Y vacancy in YBiO3 (R3c) (in the growth that favours it most) was studied in r2SCAN with HSE06 band edges, where its defect formation energy E^f for a mid-gap Fermi level equals 1.15 eV.